Computed values

| Formula | Symmetry | Functional | Remark | Result |
|---|---|---|---|---|
| Hf<sub>5</sub>Ga<sub>3</sub>B | P6<sub>3</sub>/mcm | r2SCAN meta-GGA | - | unit cell volume (Z = 2) 318.6 Å³ |
| SiB<sub>31</sub>P<sub>32</sub> | R3m | r2SCAN+rVV10 | - | volume of the unit cell (hexagonal axes, 192 atoms) 2264 Å³; volume per atom 11.79 Å³ |
| HgAlInSe<sub>2</sub>Te<sub>2</sub> | C2 | HSE06 hybrid DFT | - | unit cell volume 435.6 Å³; number of formula units Z 2 |
| Sn<sub>3</sub>Ge<sub>7</sub>Si<sub>6</sub> | R3m | DFT (PBEsol) | - | unit cell volume (hexagonal axes) 1139 Å³; number of formula units Z 3 |
| Ta<sub>2</sub>Ti<sub>2</sub>MoP<sub>5</sub> | P-6m2 | DFT (PBEsol) | - | unit cell volume 150.5 Å³; number of formula units Z 1 |
| Sn<sub>3</sub>P<sub>4</sub> | P-43m | vdW-DF3-opt2 | - | unit-cell volume 174.2 Å³; number of formula units Z 1; volume per atom 24.89 Å³ |
| WMo<sub>3</sub>S<sub>8</sub> | Pmm2 | GFN1-xTB (tight binding) | doubtful: it relaxed to a cell whose proportions differ from the given one's by over 8% | cell volume 210.9 Å³; number of atoms in the cell 12; volume per atom 17.57 Å³ |
| Zn<sub>2</sub>NI | Pnma | r2SCAN meta-GGA | - | unit cell volume 317.1 Å³; number of atoms in the cell 16; volume per atom 19.82 Å³ |
| In<sub>2</sub>BP<sub>2</sub>As | I-4m2 | PBE+D3 | - | unit cell volume 256.5 Å³; number of formula units Z 2; volume per atom 21.38 Å³ |
| WPt<sub>3</sub>Cu<sub>2</sub> | P4/mmm | DFT-LDA | - | unit cell volume (6 atoms) 81.25 Å³ |
| senarmontite (antimony(III) oxide) | - | PET-OMATPES (a learned potential that was trained on r2SCAN), at its own relaxed structure and not DFT's | - | unit cell volume 1394 Å³; number of atoms in the cell 80 |
| SiC (silicon carbide) | P6<sub>3</sub>/mmc | non-SCC DFTB (tight binding) | - | volume of the conventional unit cell (Z = 2) 46.02 Å³ |
| CdFe<sub>2</sub>SiP | I4mm | SevenNet-l3i5 (machine-learned potential) | - | cell volume (10 atoms) 136.4 Å³ |
| WNbC<sub>2</sub> | Pmm2 | PET-MAD-S 1.6 (machine-learned potential) | - | unit cell volume 44.43 Å³; number of atoms in the cell 4; volume per atom 11.11 Å³ |
| BaZn4Ge4 | I4/m | r2SCAN meta-GGA | - | cell volume V (18 atoms) 382.1 Å³ |
| V<sub>2</sub>MnAl | Immm | r2SCAN meta-GGA | - | unit-cell volume 109.2 Å³; number of formula units Z 2; volume per atom 13.65 Å³ |